DFT results

r2SCAN run on Ni1 Ru2 Y4 [R-3m, No. 166] finished: electric field gradient V_zz at Ni = 0.11 ×10²¹ V/m², Ni-site field-gradient asymmetry parameter = 0.00, absolute value of the nuclear quadrupole coupling constant of nickel = 0.447 MHz, highest zero-field quadrupole resonance frequency of the Ni nuclei = 0.223 MHz, electric field gradient V_zz at Ru = -0.81 ×10²¹ V/m², Ru-site field-gradient asymmetry parameter = 0.00
LDA run on Ge1 Hf1 O4 [I41/amd, No. 141] finished: elastic stiffness c13 = 158.5 GPa, elastic stiffness c33 = 500.6 GPa, elastic stiffness c44 = 94.37 GPa, ν_H = 0.324, longitudinal wave velocity of the polycrystalline aggregate = 6.845 km s⁻¹, speed of sound (shear waves, polycrystal) = 3.490 km s⁻¹